tetragonal Sr4CaO5 (I4/m)
functional: HSEsol
cell volume: 319.8 Å³
number of formula units Z: 2

TlAgHfTe3 (Cmcm)
functional: r2SCAN
unit-cell volume: 715.4 Å³
number of formula units Z: 4

trigonal Si2CGe (P3m1)
functional: LDA
unit cell volume (Z = 3): 173.8 Å³
volume per atom: 14.48 Å³

cubic HfO2 (Fm-3m)
functional: WC
volume of the unit cell: 128.7 Å³
number of atoms in the cell: 12